Calculated properties

With r2SCAN meta-GGA, we obtain for YMg5Pd (Cmcm) an average net Bader charge per Y atom of 1.46 e, an average net Bader charge per Mg atom of 0.48 e and an average net Bader charge per Pd atom of -3.84 e. With r²SCAN+rVV10, we obtain for SrCaMgP2 (Cmc21) a D_calc of 2.89 g cm⁻³, a decomposition energy ΔE_d (compound minus competing phases) of -20 meV per atom and a cohesive energy of 3.89 eV atom⁻¹. With r2SCAN meta-GGA, we obtain for TiPd4Al5 (P4/mmm) a hyperbolic bandwidth of 0.00 eV and a mean imaginary part of the interband dielectric function from 800 to 2500 nm of 37. Calculations on La3Sc5O12 (Ia-3d) (at a temperature of 600 K) with r2SCAN meta-GGA yield a frequency below which phonons contribute 50% of κ_L in 100 nm grains of 46 1/cm and a frequency below which phonons contribute 90% of κ_L in 100 nm grains of 206 1/cm. Calculations on SrCa2YSe4 (P2/m) with r²SCAN+rVV10 yield a Sr 4d PDOS at E_F (states/eV/Sr atom) of 0.27, a Ca 3d PDOS at E_F (states/eV/Ca atom) of 0.25, an Y 4d PDOS at E_F (states/eV/Y atom) of 0.98 and a Se 4p PDOS at E_F (states/eV/Se atom) of 0.037. Calculations on the point defect Te_Al in BaAl2Te4 (P4/nbm) (Wyckoff 2d, x = 0.75, y = 0.25, z = 0.5, most favourable chemical potentials for this defect) with r²SCAN+rVV10 with HSE06 band edges yield a formation energy at the VBM for charge state -3 of 7.48 eV. With r²SCAN+rVV10, we obtain for Mn5PtAs2 (Amm2) an average volume per atom of 15.6 Å^3/atom. Calculations on the neutral point defect v_Mg (next to 4 Ga and 8 Mg) in Mg2Ga (R32) (supercell of 24 atoms) with HSEsol yield a D(E) averaged from about 0.4 eV below to about 0.4 eV above E_F of 0.329 states/eV per atom. With r²SCAN with HSE06 band edges, we obtain for TiSi on Si(111), with segregated P (remark: this method failed its lab check) an n-SBH of 0.34 eV and a p-SBH of 0.78 eV. Calculations on Mg2HgSSe2 (Cmc21) with GGA-PBEsol yield a Hill-averaged shear modulus G_H of 14.90 GPa, an E_VRH of 40.77 GPa, a ν_H of 0.368, a longitudinal sound velocity v_l (polycrystalline) of 3.891 km/s and a transverse sound velocity v_t of the polycrystalline aggregate of 1.779 km/s. With r²SCAN+rVV10, we obtain for CsNdS2 (R-3m) a Nd–S nearest-neighbor distance of 2.87 Å and a Cs–S nearest-neighbor distance of 3.49 Å. Calculations on a (11-20)-oriented surface of LaPdCuGa (R3m) (slab thickness = 8.7 Å) with HSE12s yield an E_vac − E_F of 3.70 eV. Calculations on Mg2Pd3Al (Cmmm) with r2SCAN meta-GGA yield an elastic stiffness C11 of 191 GPa, an elastic stiffness C12 of 60.1 GPa, an elastic stiffness C13 of 109 GPa, an elastic stiffness C22 of 190 GPa, an elastic stiffness C23 of 108 GPa and an elastic stiffness C33 of 132 GPa. With PBE+D3, we obtain for orthorhombic tin monosulfide (Pnma) an ε_s of 42.3. Experiment gives it a static permittivity of 32 (orthorhombic, distorted NaCl). With r2SCAN meta-GGA, we obtain for Ca4PdGe (C2/c) a N(E_F) of 0.49 per eV per atom. Calculations on MgMnZn2N (P4/mmm) with MACE-MPA-0 (machine-learned potential) (remark: not the ground state) yield an elastic constant C44 of 29.75 GPa, a ν_H of 0.323, a longitudinal sound velocity v_l (polycrystalline) of 4.901 km/s, a transverse sound velocity v_t of the polycrystalline aggregate of 2.507 km/s and a θ_D from elastic constants of 347.4 K. Calculations on Te4O9 (R-3) with r²SCAN+rVV10 yield a monolayer electron affinity of 3.71 eV, a monolayer thickness between outermost atomic centers of 2.74 Å, a strain ε of the layer when freed from the bulk of -0.2 %, a center-to-center distance between adjacent layers in the bulk of 4.82 Å and a shortest interlayer contact of 2.94 Å. Calculations on Na2ZnSi2O6 (Fdd2) (at a temperature of 300 K) with r2SCAN meta-GGA yield a frequency below which phonons contribute 50% of κ_L in 100 nm grains of 68 1/cm and a frequency below which phonons contribute 90% of κ_L in 100 nm grains of 350 1/cm. Calculations on AcOF (F-43m) with r2SCAN meta-GGA yield a ΔE_f of -4.09 eV atom⁻¹. With r2SCAN meta-GGA, we obtain for La6RuPdPt2 (R3) an unsigned quadrupole coupling constant (QCC) of Pd of 101 MHz and a Pd NQR frequency ν_NQR (highest line) of 30.2 MHz. With r2SCAN meta-GGA, we obtain for KTlRhF6 (P312) an average net Bader charge per K atom of 0.92 e, an average net Bader charge per Tl atom of 1.08 e, an average net Bader charge per Rh atom of 1.87 e and an average net Bader charge per F atom of -0.65 e. With r2SCAN meta-GGA, we obtain for Y2Cr2Ge2C (C2/m) a magnetic transition temperature (MFA) of 1880 K, a total magnon bandwidth W_mag of 649 meV and a maximum magnon velocity v_max of 110 km/s. With r²SCAN+rVV10, we obtain for (Nb2O5)0.78(La2O3)0.22 glass (remark: a learned potential made the glass) a material density of 4.94 g cm⁻³. Calculations on Na2Se(110) [Fm-3m]/SrNiF6(10-10) [R-3m] with r²SCAN+rVV10 yield a work of separation (WoS) of 1.07 J/m², a shortest distance across the interface of 1.88 Å and a potential step due to the interface dipole of -2.44 eV.